First-principles data

crystal & space group & case & method & result \\
\hline
CrB-type niobium monoboride & - & - & DFT (PBEsol) & density of states within about 0.2 eV of the Fermi energy 0.236 states/eV per atom; average electron speed at the Fermi level 5.930 10⁵ m/s; direction-averaged Drude plasma frequency 4.842 eV; direction-averaged ρλ 14.25 10⁻¹⁶ Ω m² \\
CsCl-type nickel monoaluminide & - & - & r2SCAN meta-GGA & density of states within about 0.2 eV of the Fermi energy 0.397 states/eV per atom; average electron speed at the Fermi level 7.626 10⁵ m/s \\
TiNbCo6 & P-6m2 & - & r2SCAN meta-GGA & density of states within about 0.2 eV of the Fermi energy 0.820 states/eV per atom; GH 124.3 GPa; aggregate Young's modulus Y (VRH) 319.4 GPa; C11 413.7 GPa; C12 174.7 GPa; C13 142.3 GPa \\
PbGe9 & Imm2, no. 44 & - & LAK & density of states within about 0.2 eV of the Fermi energy 0.033 states/eV per atom \\
body-centered cubic elemental sodium & - & - & DFT (PBE) & density of states within about 0.2 eV of the Fermi energy 0.455 states/eV per atom; average electron speed at the Fermi level 10.70 10⁵ m/s \\
A15 V3Sn & - & - & DFT (PBE) & density of states within about 0.2 eV of the Fermi energy 1.435 states/eV per atom \\
SrCd & Pm-3m, no. 221 & sheared by +2.25% between the [001] and [110] axes & DFT-LDA & density of states within about 0.2 eV of the Fermi energy 0.640 states/eV per atom; average electron speed at the Fermi level 5.908 10⁵ m/s; strain energy per atom 1.189 meV per atom; shear stress σs 0.578 GPa \\
CaTl3 & Pm-3m & on the lattice of LaTl3 & r2SCAN+rVV10 & density of states within about 0.2 eV of the Fermi energy 0.518 states/eV per atom; average electron speed at the Fermi level 9.359 10⁵ m/s \\
NbVN2 & P-6m2, no. 187 & - & DFT (PBEsol) & density of states within about 0.2 eV of the Fermi energy 0.307 states/eV per atom; average electron speed at the Fermi level 3.266 10⁵ m/s; direction-averaged Drude plasma frequency 3.157 eV; ab-plane unscreened plasma frequency 3.045 eV; Drude ħω_p (c-axis component) 3.370 eV; direction-averaged ρλ 18.28 10⁻¹⁶ Ω m² \\
Ti2NO & R-3m, no. 166 & (11-20) face, d_slab = 6.0 Å & DFT (PBEsol) & density of states within about 0.2 eV of the Fermi energy 0.819 states/eV per atom \\
Y2C & R-3m & - & DFT-LDA & density of states within about 0.2 eV of the Fermi energy 0.946 states/eV per atom; average electron speed at the Fermi level 2.299 10⁵ m/s \\
TaAl2 & I4/mmm, no. 139 & - & DFT (PBEsol) & density of states within about 0.2 eV of the Fermi energy 0.639 states/eV per atom; average electron speed at the Fermi level 5.128 10⁵ m/s; direction-averaged Drude plasma frequency 6.210 eV; ab-plane unscreened plasma frequency 5.948 eV; Drude ħω_p (c-axis component) 6.703 eV; direction-averaged ρλ 8.596 10⁻¹⁶ Ω m² \\